Within MACE-MPA-0 (machine-learned potential), PbSnTe2 (R-3m) is found to have a unit-cell volume (hexagonal axes) of 409.6 Å³ and a number of atoms in the cell of 12.
Ni3FeC (Pm-3m) was studied in r2SCAN, where its unit-cell volume (5 atoms) equals 52.25 Å³ and its volume per atom equals 10.45 Å³.
Within PBE, SnC2Si9 (P3) is found to have a unit-cell volume of 209.8 Å³ and a number of formula units Z of 1.
Within r2SCAN+U+rVV10, NbCuO3F (P-1) is found to have a unit-cell volume of 146.9 Å³ and a number of formula units Z of 2.
Pt3NiTa6 (Amm2) was studied in optB88-vdW, where its unit-cell volume equals 335.0 Å³ and its number of atoms in the cell equals 20.
Ga4TeSeS2 (P3m1) was studied in MACE-MPA-0+D3(BJ) (machine-learned potential), where its unit-cell volume equals 190.8 Å³ and its number of formula units Z equals 1.
Within PBEsol, AlFeRe (I4mm) is found to have a unit-cell volume of 75.11 Å³, a number of atoms in the cell of 6 and a volume per atom of 12.52 Å³.
MnGaAl (Amm2) was studied in r2SCAN, where its unit-cell volume (Z = 4) equals 195.2 Å³.
ZnLi3 (P4/mmm) was studied in r2SCAN+SOC, where its unit-cell volume (Z = 1) equals 69.23 Å³ and its volume per atom equals 17.31 Å³.
Ni3Sb (Pm-3m) was studied in r2SCAN, where its unit-cell volume (4 atoms) equals 50.37 Å³.
Within TPSS, Bi8Te3 (R-3m) is found to have a unit-cell volume (hexagonal axes) of 1169 Å³ and a number of formula units Z of 3.
Ga2Pr3Ca (P-3m1) was studied in r2SCAN, where its unit-cell volume (Z = 1) equals 169.8 Å³.
Zn2SSe (R-3m) was studied in PBE, where its unit-cell volume (hexagonal axes) equals 216.9 Å³, its number of formula units Z equals 3 and its volume per atom equals 18.07 Å³.
Within r2SCAN, TiTaSi3C5 (Cm) is found to have a unit-cell volume (20 atoms) of 232.7 Å³.
ScNaSi (P4/nmm) was studied in r2SCAN, where its unit-cell volume equals 155.3 Å³ and its number of formula units Z equals 2.
Within r2SCAN+rVV10, In2Mg3Se6 (R3) is found to have a unit-cell volume (hexagonal axes) of 913.4 Å³ and a number of atoms in the cell of 33.